DFT results

Crystal  Symmetry  Functional  Result
Zn(NH₃)CO₃  Pna2₁, No. 33  r2SCAN+rVV10  conventional cell volume 364.7 Å³; number of atoms in the cell 36
ordered Hf₁.₅Zr₁.₅C₂  P3m1, No. 156  r²SCAN  conventional cell volume 154.1 Å³; number of atoms in the cell 10
Sr2Cu2Ga  Immm  PET-OMAD-S (machine-learned potential)  unit cell volume (10 atoms) 233.7 Å³
YCo4B2C  Cmmm  r²SCAN  unit cell volume (Z = 2) 174.7 Å³; volume per atom 10.92 Å³